DFT results

We ran r2SCAN on La2MnPt3Ga4 [P-4m2, tetragonal] and found that its unit cell volume (10 atoms) is 196.5 Å³.
We ran HSE06 on Cs2BaF4 [Pbam, orthorhombic] and found that its unit cell volume (14 atoms) is 369.5 Å³.
We ran rSCAN on HfMn2P2 [I4/mmm, tetragonal] and found that its unit-cell volume (10 atoms) is 128.2 Å³.
When Ruddlesden-Popper Ba2PbO4 [I4/mmm, tetragonal] is calculated with HSE06, the unit-cell volume (Z = 2) is 246.0 Å³.
When Li2MgPbSe3S [P1, triclinic] is calculated with optB88-vdW, the unit cell volume (8 atoms) is 210.1 Å³ and the volume per atom is 26.26 Å³.
We ran PBE on CaV2O6 [Fm-3m, cubic] and found that its conventional cell volume is 415.2 Å³ and its number of formula units Z is 4.
We ran SevenNet-l3i5 (machine-learned potential) on Cs3KAuI2Cl [Pm] and found that its unit cell volume (8 atoms) is 400.4 Å³ and its volume per atom is 50.05 Å³.
When TiNiSi [P63mc] is calculated with PBEsol, the unit cell volume is 78.37 Å³ and the number of atoms in the cell is 6.